First-principles data

compound & symmetry & method & result \\
\hline
ε-Cu3Sn & Cmcm, No. 63 & optB88-vdW & conventional cell volume 1175 Å³; number of formula units Z 20 \\
NbCr3Al2C2 & P3m1 & r²SCAN+rVV10 & conventional cell volume (8 atoms) 94.22 Å³ \\
Ta2WNbC2 & Pm, No. 6 & PBEsol & volume of the unit cell (Z = 1) 79.81 Å³ \\
BiCuTeO & P4/nmm, No. 129 & LDA & volume of the conventional unit cell (Z = 2) 148.7 Å³ \\
GaGe & Cmc21 & r2SCAN & conventional cell volume (Z = 4) 170.3 Å³ \\
KZnScCl6 & P-31c, No. 163 & r²SCAN+rVV10 & unit cell volume (18 atoms) 479.9 Å³ \\
BaRhGa3 & I4mm, No. 107 & LAK & unit cell volume 227.5 Å³; number of atoms in the cell 10 \\
B2 CoFe & - & RPBE & unit-cell volume 23.83 Å³; number of atoms in the cell 2 \\